Computed values

[r2SCAN+rVV10] monoclinic Cl7O3Re2 (space group P21/c): mean Bader basin volume V_Bader of Re = 11.2 Å3, mean Bader basin volume V_Bader of O = 15.4 Å3, mean Bader basin volume V_Bader of Cl = 27.9 Å3
[DFT-r2SCAN] orthorhombic InPt2Sr (space group Pmma): mean Bader basin volume V_Bader of Sr = 18.8 Å3, mean Bader basin volume V_Bader of Pt = 21.9 Å3, mean Bader basin volume V_Bader of In = 28.3 Å3
[DFT-r2SCAN] monoclinic Ir2Ni (space group Cm): mean Bader basin volume V_Bader of Ni = 10.1 Å3, mean Bader basin volume V_Bader of Ir = 14.9 Å3
[r2SCAN+rVV10] orthorhombic Cl5Cs2GeNa (space group Cmc21): mean Bader basin volume V_Bader of Cs = 37.7 Å3, mean Bader basin volume V_Bader of Na = 10.6 Å3, mean Bader basin volume V_Bader of Ge = 19.4 Å3, mean Bader basin volume V_Bader of Cl = 34.8 Å3
[r2SCAN+rVV10] monoclinic Ag2CO3 (space group C2/c): mean Bader basin volume V_Bader of Ag = 17.4 Å3, mean Bader basin volume V_Bader of C = 3.0 Å3, mean Bader basin volume V_Bader of O = 12.0 Å3
[DFT-r2SCAN] monoclinic Cr3InS5 (space group C2/m): mean Bader basin volume V_Bader of In = 28.7 Å3, mean Bader basin volume V_Bader of Cr = 9.5 Å3, mean Bader basin volume V_Bader of S = 23.0 Å3
[DFT-r2SCAN] La8FeIn2 (space group C2/m): mean Bader basin volume V_Bader of La = 29.9 Å3, mean Bader basin volume V_Bader of Fe = 26.9 Å3, mean Bader basin volume V_Bader of In = 40.7 Å3
[r2SCAN+rVV10] Sr2PtCu (space group R3m): mean Bader basin volume V_Bader of Sr = 35.0 Å3, mean Bader basin volume V_Bader of Pt = 34.7 Å3, mean Bader basin volume V_Bader of Cu = 21.1 Å3
[r2SCAN+rVV10] RbLaSiSe4 (space group P21): mean Bader basin volume V_Bader of Rb = 28.9 Å3, mean Bader basin volume V_Bader of La = 22.0 Å3, mean Bader basin volume V_Bader of Si = 7.8 Å3, mean Bader basin volume V_Bader of Se = 37.5 Å3
[r2SCAN+rVV10] K2Cd3Br8 (space group C2/m): mean Bader basin volume V_Bader of K = 21.7 Å3, mean Bader basin volume V_Bader of Cd = 17.1 Å3, mean Bader basin volume V_Bader of Br = 38.6 Å3
[DFT-r2SCAN] tetragonal GaPd5Se (space group P4/mmm): mean Bader basin volume V_Bader of Pd = 16.4 Å3, mean Bader basin volume V_Bader of Ga = 12.0 Å3, mean Bader basin volume V_Bader of Se = 17.0 Å3
[DFT-r2SCAN] orthorhombic Sb2Zr (space group Pnnm): mean Bader basin volume V_Bader of Zr = 15.7 Å3, mean Bader basin volume V_Bader of Sb = 29.3 Å3